Crystal; Space group; Method; Electron effective mass me* at 5° from the (001) normal [mₑ]; Electron effective mass me* at 25° to [1−10] [mₑ]; Electron effective mass me* at 7° to [110] [mₑ]
InSe3; P1; r2SCAN+rVV10; 0.20; 0.43; 0.62